cubic LaPd$_{7}$O$_{12}$ (lanthanum palladium oxide) (Im-3) by HSE06 → sizes of the largest moments within atomic spheres (Pd) 0.21 μB
rhombohedral MgFe$_{2}$PdO$_{6}$ (magnesium iron palladium oxide) (R3) by HSE06 → sizes of the largest moments within atomic spheres (Fe) 3.97 μB, sizes of the largest moments within atomic spheres (O) 0.17 μB
tetragonal La$_{3}$BiCu$_{2}$O$_{8}$ (lanthanum bismuth copper oxide) (P4mm) by HSE06 → sizes of the largest moments within atomic spheres (Cu) 0.66 μB
BaFeF4 (Cmc21) by HSE06 → sizes of the largest moments within atomic spheres (Fe) 3.43 μB; vs experiment: ordered moment = 4.1 μB (for Fe, 4.2 K)
triclinic Rb$_{4}$CuSi$_{2}$O$_{7}$ (P-1) by HSE06 → sizes of the largest moments within atomic spheres (Cu) 0.69 μB
triclinic Sr$_{2}$AgZnF$_{8}$ (strontium silver zinc fluoride) (P-1) by HSE06 → sizes of the largest moments within atomic spheres (Ag) 0.62 μB
orthorhombic BaAc$_{3}$Fe$_{4}$O$_{12}$ (barium actinium iron oxide) (Amm2) by HSE06 → sizes of the largest moments within atomic spheres (Fe) 3.87 μB, sizes of the largest moments within atomic spheres (O) 0.12 μB
triclinic LiMo$_{3}$O$_{4}$(PO$_{4}$)$_{3}$ (P-1) by HSE06 → sizes of the largest moments within atomic spheres (Mo) 0.41 μB